DFT results

crystal & space group & system & functional & remark & result \\
\hline
Ag23CdCAs7S32 & P1 & - & r2SCANh & - & cell volume per atom 22.1 Å^3/atom \\
triclinic La4Co3MnO12 & P-1 & evaluated at temperature T = 600 K & r2SCAN+U & - & phononic part of the thermal conductivity 2.3 W/(m·K); phonon thermal conductivity of the isotopically pure crystal 2.3 W/(m·K); lattice thermal conductivity at a crystallite size of 100 nm 2.0 W/(m·K); thermal diffusivity of the lattice 0.68 mm²/s; C_V per unit volume 3.34 MJ/(m³ K); heat-capacity-weighted anharmonic linewidth (% of frequency) 5.8 \\
YVO4 & Cmcm & interstitial Y & HSE & further charges may be stable & (3+/2+) triple donor level above the valence band 2.86 eV; (3+/2+) triple donor level below the conduction band 2.01 eV; (2+/+) double donor level above the valence band 3.21 eV; (2+/+) double donor level below the conduction band 1.67 eV \\
tetragonal LaPd4Zn2 & I4/mmm & - & r²SCAN & - & formation energy -0.67 eV per atom \\